Computed values

Calculations on tetragonal Ho4Mn4In7 intermetallic (I4/mmm, No. 139) with DFT (PBE) yield a conventional cell volume (60 atoms) of 1361 Å³.

Calculations on monoclinic RuC4O4I2 (C2/c, No. 15) with r2SCAN+rVV10 yield a unit cell volume of 950.4 Å³ and a number of atoms in the cell of 44.

With r2SCAN+rVV10, we obtain for monoclinic UAsSe4 (P2/m, No. 10) a cell volume V of 165.2 Å³ and a number of formula units Z of 1.

With r2SCAN meta-GGA, we obtain for trigonal Cs2KCu44Ag6 intermetallic (P3, No. 143) a volume of the unit cell of 888.3 Å³ and a number of formula units Z of 1.

With r2SCAN+rVV10, we obtain for monoclinic C4H8Cl4O2Re (C2/c, No. 15) a volume of the unit cell (Z = 8) of 1918 Å³ and a volume per atom of 12.62 Å³.

With PBE+D3(BJ), we obtain for rock-salt quicklime (Fm-3m, No. 225) a volume of the conventional unit cell of 110.3 Å³ and a number of formula units Z of 4.

With DFT-LDA, we obtain for beta-tin silicon a conventional cell volume (4 atoms) of 59.59 Å³.

With DFT (PBEsol), we obtain for orthorhombic hafnium tungsten boride HfW3B4 (Pmm2, No. 25) a unit cell volume of 85.87 Å³ and a number of formula units Z of 1.